Simulation summary

According to r2SCAN, Ag₆Y₅Ba [Cmmm] has a volume-normalised absorption cross-section of a small spherical particle in water over 400–700 nm of 31 μm²/μm³ and a volume-normalised absorption cross-section of a small spherical particle in water over 700–1350 nm of 8.2 μm²/μm³.

At the r2SCAN+rVV10 level, C14H16 [P-1] shows a ratio of bulk modulus to shear modulus of 1.74, a longitudinal wave velocity of 3.96 km s⁻¹, a vt of 2.26 km s⁻¹, a Debye-averaged speed of sound of 2.51 km s⁻¹, a Debye temperature TD of 373 K and a minimum lattice thermal conductivity κ_min of 1.2 W/m·K.

According to r2SCAN+rVV10, ordered HgTe₀.₂₅S₀.₇₅ [Pmn2₁] has a N(EF) including spin-orbit coupling of 0.001 per eV per atom.

At the HSE06 level, Ga₄Al₂P₅As [P1] shows a calculated band gap of 2.17 eV.

At the r2SCAN level, Ba_K (12-fold site) in glaserite-type V₂ScK₃O₈ (16.7% Ba doping) shows a cell spin magnetic moment of 1 μB and a highest spin moment of any atom of 0.268 μB.

At the r2SCAN level, Nb₁₀NaO₁₈ [P2₁/c] shows a hole effective mass at 20° from [101] of 8.9 mₑ, a hole effective mass at 4° from [10−1] of 12 mₑ and a mh* along b of 16 mₑ.

According to r2SCAN, GaPdSc [P-62m] has an enthalpy of formation of -0.89 eV per atom.

According to r2SCAN, SnGaPd₂Ba [P4/nmm] has a volume-normalised absorption cross-section of a small spherical particle in water over 400–700 nm of 34 μm²/μm³ and a volume-normalised absorption cross-section of a small spherical particle in water over 700–1350 nm of 5.4 μm²/μm³.

At the r2SCAN+rVV10 level, AmPbI₄ [C2/m] shows a n(Pb 6s) per atom summed over filled states of 2.0, a centre of gravity of the occupied Pb 6s states with respect to the top of the valence band of -8.98 eV, a n(Pb 6p) per atom summed over filled states of 1.6, a n(Am 6d) per atom summed over filled states of 1.5, a n(Am 5f) per atom summed over filled states of 7.0 and a centre of gravity of the occupied Am 5f states with respect to the top of the valence band of -0.24 eV.

At the r2SCAN+D3(BJ)-ATM level, hexachlorobenzene (C₆Cl₆) (+0.5% (100) biaxial strain) shows an effective mass of electrons of 0.81 mₑ.

According to HSE06, AcNaTe₂O₈ [I-4] has a calculated lowest direct bandgap of 4.29 eV, a calculated fundamental gap including spin–orbit effects of 4.25 eV and a calculated smallest same-k valence-to-conduction gap with SOC of 4.25 eV.

According to HSE06 + SOC, electron carriers in ordered Mg₀.₂₅Zn₀.₇₅Se [P-43m] has a thermopower S with 1e+18 carriers/cm³ at 600 K of -344 μV/K, a thermopower S with 1e+19 carriers/cm³ at 600 K of -161 μV/K and a thermopower S with 1e+20 carriers/cm³ at 600 K of -48 μV/K.